Calculated properties

With r2SCAN+rVV10, we obtain for Hg3Ga2I2 in P2/m a unscreened plasma energy of free electrons of 3.13 eV, a least unscreened plasma energy over polarisations of 1.47 eV, a lowest plasmon of 13.15 eV, a sunlight absorbed by an opaque piece of 59 %, a daylight through a 10 nm film of 59 % and a width of hyperbolic range of 1.43 eV. Calculations on CoLa2PN in P2_1/m, monoclinic with r2SCAN yield an electrons per atom (filled shells, P 3p) of 3.8, a band centre from the Fermi level (filled shells, P 3p) of -3.16 eV, an electrons per atom (filled shells, N 2p) of 4.0 and a band centre from the Fermi level (filled shells, N 2p) of -3.46 eV. With r2SCAN+rVV10, we obtain for potassium lanthanum scandium selenide (K3La2ScSe6) in C2/m, monoclinic a quadrupole coupling size (Sc) of 0.501 MHz and a highest NQR line (Sc) of 0.107 MHz. Calculations on barium indium silicide (Ba2InSi) in Amm2, orthorhombic with r2SCAN yield a volume of 36.9 Å³ per atom. With r2SCAN, we obtain for intermetallic Co2Rh3Pt4 in C2/m, monoclinic an elastic constant (C11) of 368 GPa, an elastic constant (C12) of 181 GPa, an elastic constant (C13) of 150 GPa, an elastic constant (C22) of 314 GPa, an elastic constant (C23) of 200 GPa and an elastic constant (C33) of 389 GPa. Calculations on F-43m ErAuSn(110) on P-4m2 AlInAs2(112) [zincblende (110)] with r2SCAN+rVV10 with HSE06 band edges (remark: 4f levels left out) yield a valence offset (film less substrate) of 0.91 eV and a conduction offset (film less substrate) of -0.46 eV. With HISS, we obtain for a N-on-O substitution (N_{O}) (site 2 of 4) in barium manganese oxide (Ba2MnO3) in C2/c, monoclinic (1 in 12) (remark: not the ground state) a calculated widest gap near the Fermi level of 2.323 eV, a calculated gap between filled and empty levels of 2.323 eV, a net spin moment of the cell of 19 μB and a largest spin moment on one atom of 4.171 μB. Calculations on potassium sodium neptunium oxide (KNaNpO3) in P2_1/m, monoclinic with r2SCAN+U yield a volume of 16.5 Å³ per atom. With r2SCAN, we obtain for sodium cerium sulfide (NaCe4S5) in I4/m, tetragonal a field gradient Vzz (Na) of -0.21 ×10²¹ V/m², a field gradient's asymmetry (Na) of 0.00, a quadrupole coupling size (Na) of 0.534 MHz and a highest NQR line (Na) of 0.267 MHz. Calculations on Ba3GeO5 in I4/mcm, tetragonal with r2SCAN yield a bulk over shear modulus of 1.99, a longitudinal sound speed of 4.65 km/s, a transverse sound speed of 2.56 km/s, a mean sound speed of 2.85 km/s, a Debye temperature of 328 K and a minimum lattice thermal conductivity of 0.81 W/(m K). Calculations on TlCs2Sb2Cl9 in P-3m1, trigonal with r2SCAN+rVV10 yield a band centre from the valence band top (filled shells, Sb 5s) of -7.71 eV, an electrons per atom (filled shells, Sb 5p) of 2.0, an electrons per atom (filled shells, Cl 3p) of 5.5 and a band centre from the valence band top (filled shells, Cl 3p) of -3.02 eV. With r2SCAN+rVV10 shifted to the HSE06 gap, we obtain for AuPuI6 in P-1 a refractive index at long wavelengths of 2.73, an electronic permittivity of 7.47, a refractive index at 589 nm of 3.20, a birefringence at long wavelengths of 0.989, a birefringence at 589 nm of 1.737 and an onset of direct absorption at 1 per μm of 1.28 eV.